[r²SCAN] SrCuSeF (P4/nmm): rms displacement along one axis at 298 K (Sr) = 0.093 Å, rms displacement along one axis at 298 K (Cu) = 0.162 Å, rms displacement along one axis at 298 K (Se) = 0.104 Å, rms displacement along one axis at 298 K (F) = 0.101 Å
[r²SCAN] CoNbP (Pnma): mean phonon frequency (Nb) = 190 cm-1, mean phonon frequency (Co) = 220 cm-1, mean phonon frequency (P) = 351 cm-1
[r²SCAN+rVV10] AlTaO4(010) [Pbcn] deposited on BiO2(001) [C2/c]: work of separation = 1.43 J/m², shortest distance across = 1.83 Å, interface dipole = 0.00938 eV
[LDA] Ca2AuPd (P4/mmm): density of states within about 0.2 eV of the Fermi level = 0.449 states/eV per atom, mean Fermi velocity = 6.741 10⁵ m/s
[r²SCAN+rVV10] Cl6K2Na3Tl (C2/m): hole mass (at 12° from c) = 0.84 m_e, hole mass (at 12° from the normal to the bc plane) = 2.4 m_e, hole mass (along b) = 5.9 m_e
[r²SCAN] NpAu2Si2 (I4/mmm): resistivity times mean free path along worst axis = 22.7 ×10⁻¹⁶ Ω m²
[r²SCAN] Ge2S6Si (Fdd2) (remark: doubtful: two programs disagree under PBEsol): volume = 27.5 Å³ per atom
[HSE] H4I2Rb2SSe (Pmm2): computed band gap = 4.59 eV
[r²SCAN] Ba2BeO5Sr2 (Cmcm): volume = 17.1 Å³ per atom
[LDA] K2NaNbSe4 (I-42m), (100) surface, 12.0 Å film: surface electron affinity = 4.23 eV
[r²SCAN+rVV10] Pd3Sn(111) [Pm-3m] deposited on ScPd3(111) [Pm-3m]: work of separation = 3.50 J/m², shortest distance across = 2.78 Å, contact potential = 0.24 eV
[r²SCAN+rVV10] Mo2Se6W (P3m1): energy above hull = 9 meV/atom, cohesive energy = 4.77 eV/atom, density = 7.37 g/cm³, formation energy with spin-orbit coupling = -0.689 eV/atom
[r²SCAN] CsRbSi4Sr (P21): density = 2.95 g/cm³, energy above competing phases = 45 meV/atom, cohesive energy = 3.35 eV/atom
[r²SCAN shifted to the HSE06 gap] zirconium tungstate (Pmn21): refractive index at long wavelengths = 1.85, electronic permittivity = 3.42, refractive index at 589 nm = 1.89, birefringence at long wavelengths = 0.021, birefringence at 589 nm = 0.021, Abbe number = 30
[r²SCAN+rVV10 with HSE06 band edges] CsS2Tm (R-3m), missing S atom, in the growth that favours it most (remark: further charges may be stable): formation energy with Fermi level in mid gap = -0.44 eV
[r²SCAN] Li2PbO3 (C2/c): elastic constant (C46) = 26.3 GPa
[r²SCAN] IrAl2 (Cmcm) (remark: metallic, and in good metals electrons carry most of the heat): bulk over shear modulus = 1.85, longitudinal sound speed = 5.89 km/s, transverse sound speed = 3.30 km/s, mean sound speed = 3.68 km/s, Debye temperature = 443 K, minimum lattice thermal conductivity = 1.1 W/(m K)
[r²SCAN+D3(BJ)] MoSe4Te4W3 (Pm), -1.5% biaxial strain in the (001) plane: volume = 23.6 Å³ per atom
[r²SCAN] CoHfMnZr (F-43m): sizes of spin moments (with spin-orbit coupling, Mn) = 0.60 μB, sizes of spin moments (with spin-orbit coupling, Co) = 1.26 μB
[HSE] La4N10W3 (I4/mmm): computed band gap with spin-orbit coupling = 0.00 eV
[HSE06+D3(BJ)] C6H6N2O2Te (P-1), at 1.5 GPa: computed smallest direct gap = 2.946 eV
[r²SCAN] SrCu2O2 (I41/amd), no spin: formation energy = -1.53 eV per atom
[r²SCAN] C54 titanium disilicide (Fddd), vacancy-mediated B diffusion on the Si sublattice: migration barrier (along [1 1 0]) = 0.91 eV, upper bound on the migration barrier (in all three dimensions) = 1.02 eV
[GGA-PBEsol] A15 PtTi3: phonon-limited resistivity at 300 K = 68.0 μΩ cm